Computed values

| formula | space group | case | method | remark | result |
|---|---|---|---|---|---|
| Ca (111)/TiSi (210) interface | - | - | r2SCAN+rVV10 | this method failed its lab check | ideal work of separation (W_sep) 1.80 J m⁻²; Wad (capped at 2γ_metal) 1.12 J m⁻²; contact angle θ 0 degrees |
| Sr₂CaO₃ | P3̄m1 | Cl at the O position, 2d site at (1/3, 2/3, 0.85) | HSE06 | - | (+/0) level relative to the valence band maximum 4.84 eV; (+/0) level's depth below the conduction band minimum 0.03 eV |